First-principles data

MgCu₂SiTe₄ (space group I-4, No. 82)
functional: DFT (PBEsol)
volume of the unit cell: 436.3 Å³
number of formula units Z: 2

SrAgGaGe₂ (space group I-4m2, No. 119)
functional: optB86b-vdW
volume of the unit cell (Z = 2): 219.1 Å³

FeB₂O₄ (space group C2/c, No. 15)
functional: hybrid DFT (HSE06)
volume of the unit cell (28 atoms): 224.8 Å³
volume per atom: 8.030 Å³

Ba₂MnZn₂Sb₂O₂ (space group I4/mmm, No. 139)
functional: DFT (PBEsol)
volume of the unit cell (Z = 2): 369.5 Å³

KCr₂Te₄ (space group P2₁/m, No. 11)
functional: r²SCAN+rVV10
volume of the unit cell (Z = 2): 440.0 Å³

CsUI₆ (space group R-3, No. 148)
functional: r²SCAN+U
volume of the unit cell (hexagonal axes, 24 atoms): 1152 Å³

ordered Mg₀.₂₅Hg₀.₅Zn₀.₂₅S (space group R3m, No. 160)
functional: r²SCAN+D3(BJ)-ATM
volume of the unit cell (hexagonal axes): 556.3 Å³
number of atoms in the cell: 24

Ba₂NiAlN₃ (space group Pmc2₁, No. 26)
functional: DFT (r2SCAN)
volume of the unit cell (Z = 10): 1250 Å³

Cs₂MgI₂Cl₂ (space group I4/mmm, No. 139)
functional: PET-MAD-S 1.6 (machine-learned potential)
volume of the unit cell (Z = 2): 520.3 Å³

LiV3O8 (space group P21/m)
functional: optB88-vdW
volume of the unit cell: 271.0 Å³
number of atoms in the cell: 24

La₆RuIr₂Pd (space group R3, No. 146)
functional: DFT (r2SCAN)
volume of the unit cell (hexagonal axes): 900.6 Å³
number of formula units Z: 3
volume per atom: 30.02 Å³

Li₂CdCoF₆ (space group R3, No. 146)
functional: r²SCAN+U
volume of the unit cell (hexagonal axes, Z = 3): 332.4 Å³

MgAl₂ (space group Fd-3m, No. 227)
functional: DFT (r2SCAN)
volume of the unit cell (24 atoms): 441.1 Å³
volume per atom: 18.38 Å³

HfNi₄Cu (space group F-43m, No. 216)
functional: TM
volume of the unit cell (24 atoms): 289.9 Å³

CoAs₂O₆ (space group P-31m, No. 162)
functional: r²SCAN+U
volume of the unit cell (Z = 1): 89.46 Å³
volume per atom: 9.940 Å³

CsB₂F₇ (space group Pc, No. 7)
functional: r²SCAN0
volume of the unit cell (20 atoms): 334.2 Å³
volume per atom: 16.71 Å³

BaGa2As2 (space group P21/c)
functional: PET-MAD-S 1.6+D3(BJ) (machine-learned potential)
volume of the unit cell: 505.8 Å³
number of atoms in the cell: 20

Zr₄Ga₂S (space group Pbam, No. 55)
functional: DFT (r2SCAN)
volume of the unit cell (Z = 2): 290.8 Å³

stibnite (antimony(III) sulfide)
functional: PET-MAD-S 1.6+D3(BJ) (machine-learned potential)
volume of the unit cell (20 atoms): 490.9 Å³

ScTe5 (space group Cmcm)
functional: r²SCAN+rVV10
volume of the unit cell (Z = 4): 805.2 Å³

TaWMo (space group P3m1, No. 156)
functional: DFT (PBE)
volume of the unit cell: 49.81 Å³
number of atoms in the cell: 3
volume per atom: 16.60 Å³

Cs2Mg(OCN)4 (space group I-42m)
functional: DFT (r2SCAN)
volume of the unit cell: 1065 Å³
number of atoms in the cell: 30

Ti8O13 (space group R-3)
functional: r²SCAN+U+rVV10
volume of the unit cell (hexagonal axes, Z = 3): 752.8 Å³
volume per atom: 11.95 Å³

Ba₄BiAu₇F₃₂ (space group P1, No. 1)
functional: DFT (r2SCAN)
volume of the unit cell (44 atoms): 733.9 Å³